First-principles data

Within DFT-r2SCAN, calcium gold germanide (Ca$_4$Au$_3$Ge) [I4/mmm, tetragonal] is found to have an elastic modulus c$_{11}$ of 90.7 GPa, an elastic modulus c$_{12}$ of 33.7 GPa, an elastic modulus c$_{13}$ of 36.2 GPa, an elastic modulus c$_{33}$ of 91.1 GPa, an elastic modulus c$_{44}$ of 29.4 GPa and an elastic modulus c$_{66}$ of 14.1 GPa.

Within r2SCAN+rVV10, AlKH$_4$P$_4$O$_{14}$ [P$\bar{1}$, triclinic] is found to have an elastic modulus c$_{24}$ of -18.6 GPa, an elastic modulus c$_{25}$ of -3.3 GPa, an elastic modulus c$_{26}$ of -11.4 GPa, an elastic modulus c$_{34}$ of -15.1 GPa, an elastic modulus c$_{35}$ of 2.5 GPa and an elastic modulus c$_{36}$ of -22.3 GPa.